Calculated properties

Within DFT (r2SCAN), intermetallic WCr3 (P4/mmm, #123) is found to have an energy above the convex hull of 136 meV per atom, a cohesive energy per atom of 4.47 eV atom⁻¹, a DOS at the Fermi level of 0.20 per eV per atom, a γ_bare of 1.92 mJ/(mol K²), a density ρ of 10.57 g/cm^3 and a ΔHf (incl. SOC) of 0.141 eV atom⁻¹.
Within DFT (r2SCAN), CePuVN4 (cerium plutonium vanadium nitride) (P-1, #2) is found to have an energy above the convex hull of 16 meV per atom, a cohesive energy per atom of 5.89 eV atom⁻¹, a DOS at the Fermi level of 0.33 per eV per atom, a γ_bare of 5.53 mJ/(mol K²), a density ρ of 9.24 g/cm^3 and a ΔHf (incl. SOC) of -1.464 eV atom⁻¹.